[r2SCAN+rVV10] La3Sb2S [Fddd]: N(E_F) = 0.34 per eV per atom
[r2SCAN+rVV10] a-C:H (33 at.% H, density 2.518 g/cm³) (remark: a learned potential made the glass; the glass is under strong stress; this method failed its lab check; its conductivities tend to be low): harmonic (Allen-Feldman) thermal conductivity at 600 K = 2.51 W m-1 K-1
[HSE06+BSE] TeO2 [C2/c]: lowest direct exciton binding energy = 0.835 eV, excitation energy of the lowest-lying bright excitonic state = 4.157 eV, index of refraction at 589 nm (excitons included) = 2.235; vs measured: TeO2 (phase not stated): refractive index = 2.35 (visible)
[DFT-r2SCAN] Lu3Si5 on ZnS(110): energy per unit interface area = -0.41 J/m²